Calculated properties

## Sc2Re2BC2 in P1
SevenNet-0 (machine-learned potential) results
bulk modulus: 161 GPa

## In4SiS3 in P2/c
hybrid DFT (HSE06) results
calculated band gap: 0.0 eV